Calculated properties

r2SCAN gives VFeNiAl (F-43m) a states at the Fermi level per eV per atom of its element (V 3d) of 0.41, a states at the Fermi level per eV per atom of its element (Fe 3d) of 0.15, a states at the Fermi level per eV per atom of its element (Ni 3d) of 0.12 and a states at the Fermi level per eV per atom of its element (Al 3p) of 0.056.
r2SCAN+rVV10 shifted to the HSE06 gap predicts that CsLaGeSe4 (P21) has a calculated onset above band gap of 0.25 eV, an onset of direct absorption at 10 per μm of 3.44 eV, a direct absorption at 589 nm of 0.00 per μm and an efficiency of an ideal solar cell 0.5 μm thick by direct absorption of 6.4 %.
HSE12s predicts that MoPt3 (Pm-3m) has a net moment of 0.57 μB per atom.
r2SCAN gives Sr2Mg5Zn12 (R-3m) an interband ε2 (0.5 eV) of 158, an interband ε2 (0.75 eV) of 84, an interband ε2 (1 eV) of 57, an interband ε2 (1.25 eV) of 47, an interband ε2 (1.5 eV) of 39 and an interband ε2 (2 eV) of 19.